DFT results

According to r2SCAN+rVV10, 1T-PdSe2 (P-3m1, No. 164) (under 1 GPa) has a mean density of states in a window of roughly ±0.2 eV centred on EF of 0.381 states/eV per atom and a Fermi-surface average of vF of 5.552 10⁵ m/s. According to r2SCAN, Mn5Rh6Ti (Cmmm, No. 65) has a titanium 3d occupation number per atom of 2.7, an occupied Ti 3d band centre relative to EF of -2.61 eV, a manganese 3d occupation number per atom of 5.5, an occupied Mn 3d band centre relative to EF of -2.57 eV, a rhodium 4d occupation number per atom of 8.4 and an occupied Rh 4d band centre relative to EF of -2.57 eV. According to SCAN, AgAl4CoNi2 (P4/mmm, No. 123) has an atomic volume of 12.4 Å³/atom. At the LDA level, ordered PtSe0.5S0.5 (P4/mmm, No. 123) shows a mean density of states in a window of roughly ±0.4 eV centred on EF of 0.511 states/eV per atom. According to r2SCAN, HfRu5V4 (P4/mmm, No. 123) has a principal component of the electric field gradient at the hafnium site of -15.0 ×10²¹ V/m², an electric field gradient asymmetry η at the hafnium nucleus of 0.00, an absolute value of the nuclear quadrupole coupling constant of hafnium of 1218 MHz and a highest-frequency Hf NQR line of 261 MHz. According to r2SCAN, Co3Fe (P4/nmm, No. 129) has a bulk resistivity times mean free path along the axis where the product is largest of 10.6 ×10⁻¹⁶ Ω m² and a spin polarization P of the electric current of 67 %. At the r2SCAN level, HoPtSi (Pnma, No. 62) shows a ħω_max of 43 meV. According to r2SCAN, LaPd5Ga2 (Immm) has an average La Bader charge of 1.63 e, an average Pd Bader charge of -0.49 e and an average Ga Bader charge of 0.42 e. According to r2SCAN, IrMn3 (P63/mmc, No. 194) has a modulus of rigidity (G) of 56 GPa. At the HSE06 level, the (0001) surface plane of FeRh4Si2 (R-3m, No. 166) (t_film = 13.3 Å) shows a mean density of states in a window of roughly ±0.2 eV centred on EF of 0.240 states/eV per atom, a spin polarization near the Fermi level of -12.34 % and a max. atomic spin moment ms of 3.595 μ_B. At the LDA level, a neutral antimony-on-arsenic antisite defect in Al6AsPSb4 (P1, No. 1) (48-atom simulation cell, with respect to the elemental phases) (remark: doubtful: it includes the strain energy of another functional's geometry) shows an energy of formation of 0.54 eV. According to HSE06, As4BeSn2Zn (I-42m, No. 121) has a heat of formation of -0.26 eV atom⁻¹. At the r2SCAN level, Ag2C2La5 (Pbam, No. 55) shows a carbon 2p occupation number per atom of 3.0 and an occupied C 2p band centre relative to EF of -3.60 eV. At the r2SCAN level, Ca2CrH6 (Fm-3m, No. 225) shows a Ca 3d PDOS at EF (states/eV/Ca atom) of 0.16, a Cr 3d PDOS at EF (states/eV/Cr atom) of 1.74 and a H 1s PDOS at EF (states/eV/H atom) of 0.004. According to r2SCAN, Mg3Y4 (I4/mmm, No. 139) has an yttrium 4d occupation number per atom of 2.2 and an occupied Y 4d band centre relative to EF of -1.01 eV. According to r2SCAN shifted to the HSE06 gap, paraelectric LiNbO3 has a threshold energy for direct absorption of 1 per micrometer of 4.11 eV, a calculated blueshift of the absorption onset from the bandgap of 0.17 eV, a threshold energy for direct absorption of 10 per micrometer of 4.25 eV, a direct optical absorption coefficient α at λ = 589 nm of 0.00 per μm and an ideal PCE at 0.5 μm absorber thickness (direct transitions only) of 0.0 %.